{"formula": "leiteite zinc metaarsenite", "xc": "r2SCAN+rVV10", "depth of the hole polaron level [eV]": 1.35, "E_ST (hole) [eV]": 0.39}
{"formula": "K₂Sb₄O₁₁", "sg": "C2/m", "xc": "r²SCAN", "depth of the hole polaron level [eV]": 2.38, "E_ST (hole) [eV]": 1.00, "STH level depth on oxygen [eV]": 2.38}